DFT-r2SCAN predicts that a self-trapped hole polaron in apatite-type V$_3$Sr$_5$O$_{12}$F has an E$_{ST}$ of 0.60 eV, a level energy relative to the VBM (E − E$_{VBM}$) of 1.49 eV and a lattice deformation energy of 0.89 eV.
DFT-r2SCAN gives a self-trapped hole polaron in β-BiAgSe$_2$ (remark: no self-trapped carrier was found) an E$_{ST}$ of 0.00 eV.
r2SCAN+rVV10 gives electron self-trapping in BiMgBaF (space group P4/nmm, #129) (remark: no self-trapped carrier was found) an E$_{ST}$ of 0.00 eV.
DFT-r2SCAN gives a self-trapped hole polaron in ordered AgIn$_{0.5}$Ga$_{0.5}$O$_2$ (space group P-3m1, #164) (remark: no self-trapped carrier was found) an E$_{ST}$ of 0.00 eV.
r2SCAN+rVV10 predicts that a self-trapped hole in C11H16Cl3N5Pd (space group P-1) has an E$_{ST}$ of 0.18 eV, a level energy relative to the VBM (E − E$_{VBM}$) of 0.47 eV, a lattice deformation energy of 0.29 eV and a hopping barrier of 0.06 eV.
DFT-r2SCAN gives electron self-trapping in BaPdP$_2$O$_8$ (space group C2/m, #12) an E$_{ST}$ of 0.48 eV, a level position below the CBM of 1.21 eV, a lattice deformation energy of 0.73 eV and a hopping barrier of 0.16 eV.
r2SCAN+rVV10 predicts that electron self-trapping in Y$_2$BaTe$_4$ (space group Pnma, #62) (remark: no self-trapped carrier was found) has an E$_{ST}$ of 0.00 eV.
DFT-r2SCAN predicts that electron self-trapping in Pt$_3$Ta$_2$Se$_8$ (space group Pbam, #55) (remark: no self-trapped carrier was found) has an E$_{ST}$ of 0.00 eV.
DFT-r2SCAN gives electron self-trapping in Ga$_2$GeO$_5$ (space group Cmcm, #63) (remark: no self-trapped carrier was found) an E$_{ST}$ of 0.00 eV.
r2SCAN+rVV10 predicts that electron self-trapping in BiYSe$_3$ (space group P2$_1$/m, #11) (remark: no self-trapped carrier was found) has an E$_{ST}$ of 0.00 eV.
DFT-r2SCAN gives a self-trapped hole polaron in NdB$_3$O$_6$ (space group C2/c, #15) an E$_{ST}$ of 0.61 eV, a level energy relative to the VBM (E − E$_{VBM}$) of 1.97 eV, a lattice deformation energy of 1.36 eV and a hopping barrier of 0.29 eV.
DFT-r2SCAN gives a self-trapped hole polaron in AlMg$_2$CuSe$_4$ (space group I-42m, #121) an E$_{ST}$ of 0.07 eV, a level energy relative to the VBM (E − E$_{VBM}$) of 0.24 eV and a lattice deformation energy of 0.17 eV.
DFT-r2SCAN predicts that a self-trapped electron in Mg2CdZnO4 (space group I-42m) (remark: no self-trapped carrier was found) has an E$_{ST}$ of 0.00 eV.